Calculated properties

With r2SCAN meta-GGA, we obtain for the (100) surface of ScRuGe2 (space group Pbam) (ending in 2 Sc over ScGe2) an isotropic part of the surface stress tensor (positive for tension) of 1.6 N/m.
With r2SCAN meta-GGA, we obtain for Mg7Au2In (space group I4/mmm) a 5d orbital population per Au atom (occupied states) of 9.8, an occupied Au 5d band center relative to the Fermi level of -5.21 eV, a 5s orbital population per In atom (occupied states) of 1.7, an occupied In 5s band center relative to the Fermi level of -5.62 eV, a 5p orbital population per In atom (occupied states) of 3.8 and an occupied In 5p band center relative to the Fermi level of -2.26 eV.